[MACE-MPA-0 (machine-learned potential)] Na4Br3Cl (Pm-3m): Voigt–Reuss–Hill shear modulus = 12.20 GPa, Young's modulus E in the Hill approximation = 30.40 GPa, alloy formation enthalpy from the Fm-3m parent compounds NaCl and NaBr = 6.377 meV/atom, Poisson's ratio (Voigt–Reuss–Hill average) = 0.246, longitudinal acoustic velocity (polycrystalline average) = 3.557 km s⁻¹, transverse sound velocity vt of the polycrystalline aggregate = 2.064 km s⁻¹
[DFT (LDA)] CsNa3I4 (Pm-3m): Voigt–Reuss–Hill shear modulus = 7.02 GPa, Young's modulus E in the Hill approximation = 18.45 GPa, highest phonon frequency at q = 0 for the cell used in the calculation = 140.7 1/cm, Poisson's ratio (Voigt–Reuss–Hill average) = 0.314, longitudinal acoustic velocity (polycrystalline average) = 2.611 km s⁻¹, transverse sound velocity vt of the polycrystalline aggregate = 1.359 km s⁻¹